| formula | symmetry | method | remark | result |
|---|---|---|---|---|
| Ta2PdSb3 | P-4m2 | BLYP | - | unit-cell volume (Z = 1) 132.5 Å³ |
| Ta4Pt4SiGe3 | Pm | SevenNet-0 (machine-learned potential) | doubtful: it relaxed to a cell whose proportions differ from the given one's by over 8% | unit-cell volume 193.6 Å³; number of formula units Z 1 |